Simulation summary

When potassium tetrafluorocuprate(II) (I4/mmm, tetragonal) is calculated with r2SCAN+U, the mean net atomic charge of K from Bader analysis is 0.89 e, the mean net atomic charge of Cu from Bader analysis is 1.43 e and the mean net atomic charge of F from Bader analysis is -0.80 e.